First-principles data

We ran r2SCAN on Sc₄AuZn₃ (P4/mmm, no. 123) and found that its elastic constant (C11) is 126 GPa, its elastic constant (C12) is 74.7 GPa, its elastic constant (C13) is 68.7 GPa, its elastic constant (C33) is 127 GPa, its elastic constant (C44) is 70.3 GPa and its elastic constant (C66) is 71.9 GPa.
When AlSiP (R3m, no. 160) is calculated with r2SCAN, the elastic constant (C11) is 172 GPa, the elastic constant (C12) is 56.8 GPa, the elastic constant (C13) is 40.8 GPa, the elastic constant (C33) is 197 GPa, the elastic constant (C44) is 45.2 GPa and the elastic constant (C14) is 3.8 GPa.
When Sr₂Sb₂O₂Se₃ (C2/m, no. 12) is calculated with r2SCAN, the elastic constant (C11) is 60.9 GPa, the elastic constant (C12) is 29.9 GPa, the elastic constant (C13) is 26.2 GPa, the elastic constant (C22) is 101 GPa, the elastic constant (C23) is 20.4 GPa and the elastic constant (C33) is 80.4 GPa.
We ran r2SCAN+rVV10 on HgCd₄Te₅ (R3m, no. 160) and found that its elastic constant (C11) is 65.0 GPa, its elastic constant (C12) is 33.8 GPa, its elastic constant (C13) is 29.8 GPa, its elastic constant (C33) is 68.5 GPa, its elastic constant (C44) is 11.7 GPa and its elastic constant (C14) is -5.5 GPa.
We ran r2SCAN+rVV10 on Sb₂Se₃ (C2/m, no. 12) and found that its elastic constant (C46) is 4.0 GPa.
We ran r2SCAN+rVV10 on AgScTe₂ (P2/m, no. 10) and found that its elastic constant (C11) is 74.1 GPa, its elastic constant (C12) is 32.7 GPa, its elastic constant (C13) is 33.5 GPa, its elastic constant (C22) is 83.5 GPa, its elastic constant (C23) is 35.7 GPa and its elastic constant (C33) is 66.7 GPa.
When C4H12CaO10 (P-1) is calculated with r2SCAN+rVV10, the elastic constant (C24) is 3.1 GPa, the elastic constant (C25) is 1.5 GPa, the elastic constant (C26) is 1.2 GPa, the elastic constant (C34) is -1.4 GPa, the elastic constant (C35) is 14.5 GPa and the elastic constant (C36) is -0.9 GPa.
When BaRh₂Si₂ (I4/mmm, no. 139) is calculated with r2SCAN, the elastic constant (C11) is 182 GPa, the elastic constant (C12) is 81.3 GPa, the elastic constant (C13) is 45.5 GPa, the elastic constant (C33) is 73.4 GPa, the elastic constant (C44) is 49.1 GPa and the elastic constant (C66) is 92.6 GPa.
We ran r2SCAN+rVV10 on Ba₂SiSe₅ (Cm, no. 8) and found that its elastic constant (C11) is 51.4 GPa, its elastic constant (C12) is 24.0 GPa, its elastic constant (C13) is 25.1 GPa, its elastic constant (C22) is 72.0 GPa, its elastic constant (C23) is 12.7 GPa and its elastic constant (C33) is 49.4 GPa.
We ran r2SCAN on FePt₄ (C2, no. 5) and found that its elastic constant (C11) is 350 GPa, its elastic constant (C12) is 177 GPa, its elastic constant (C13) is 198 GPa, its elastic constant (C22) is 373 GPa, its elastic constant (C23) is 186 GPa and its elastic constant (C33) is 365 GPa.
When La₃Mg₇Ga₄ (C2/m, no. 12) is calculated with r2SCAN, the elastic constant (C44) is 50.0 GPa, the elastic constant (C55) is 22.6 GPa, the elastic constant (C66) is 45.4 GPa, the elastic constant (C15) is -3.2 GPa, the elastic constant (C25) is -3.7 GPa and the elastic constant (C35) is 12.4 GPa.
When Ni5AlP2 (Immm) is calculated with r2SCAN, the elastic constant (C11) is 245 GPa, the elastic constant (C12) is 139 GPa, the elastic constant (C13) is 141 GPa, the elastic constant (C22) is 265 GPa, the elastic constant (C23) is 128 GPa and the elastic constant (C33) is 310 GPa.
When TiSi2 (Pnma) is calculated with r2SCAN, the elastic constant (C44) is 137 GPa, the elastic constant (C55) is 60.4 GPa and the elastic constant (C66) is 132 GPa.
When ZrBi (Cmcm, no. 63) is calculated with r2SCAN, the elastic constant (C44) is 37.9 GPa, the elastic constant (C55) is 70.0 GPa and the elastic constant (C66) is 68.4 GPa.
We ran r2SCAN on Cr5S8 (C2/m) and found that its elastic constant (C46) is -2.6 GPa.
We ran r2SCAN on Ca3Co4P4 (I-43m) and found that its elastic constant (C11) is 239 GPa, its elastic constant (C12) is 67.1 GPa and its elastic constant (C44) is 68.3 GPa.